Rh2ZnIn in P4/mmm, No. 123, biaxially strained by +1% in the (110) plane | HSE | computed Eg 0.00 eV